Computed values

formula; space group; method; remark; result
CH3Br; Cmc2_1; r²SCAN+D4; -; unit cell volume (Z = 4) 263.4 Å³
Ga6AlAsSb6; Imm2; HISS; -; "unit cell volume 769.1 Å³; number of atoms in the cell 28; volume per atom 27.47 Å³"
Mg4Zn4Te7Se; Pm; PET-OMat-S+D3(BJ) (machine-learned potential); -; unit cell volume (16 atoms) 477.0 Å³
Ta5W3 intermetallic; Im-3m; EAM (force field); -; "unit cell volume 272.8 Å³; number of atoms in the cell 16"
Nb3WRh4Ni8 intermetallic; I4/mmm; MACE-MPA-0 (machine-learned potential); -; unit cell volume (32 atoms) 423.4 Å³
ScTiCu intermetallic; Cmmm; DFT-HSE06; doubtful; "unit cell volume 210.8 Å³; number of formula units Z 4"
rhombohedral perovskite BaCeO3; -; MACE-MPA-0 (machine-learned potential); -; unit cell volume (hexagonal axes, Z = 6) 525.5 Å³
Li2ZnS2 (lithium zinc sulfide); P3m1; r²SCAN+rVV10; -; "unit cell volume 81.30 Å³; number of formula units Z 1; volume per atom 16.26 Å³"
BaLa3Pd intermetallic; I4mm; DFT-PBEsol; -; "unit cell volume 370.6 Å³; number of formula units Z 2"
CsAgFeCrV2O9; P2_1/m; DFT-r2SCAN; -; unit cell volume (Z = 2) 467.7 Å³
Sr3Pb2Nb4O15; P3m1; DFT-r2SCAN; -; unit cell volume (Z = 1) 322.7 Å³
HfZrS4; P-3m1; rev-vdW-DF2; -; "unit cell volume 134.2 Å³; number of formula units Z 1; volume per atom 22.36 Å³"
Fr2KBiH2F4; I4/mmm; MS-PBEl; -; "unit cell volume (Z = 2) 482.9 Å³; volume per atom 24.15 Å³"
Cd2MgZn3S2Se4; P1; DFT-HSE06; -; unit cell volume (12 atoms) 292.3 Å³
BiMn2O6; P-31m; r²SCAN+U; -; "unit cell volume 200.3 Å³; number of atoms in the cell 18"
Hf3Ru3BiP2 (hafnium ruthenium bismuth phosphide); P-6; DFT-PBEsol; -; "unit cell volume 146.4 Å³; number of atoms in the cell 9"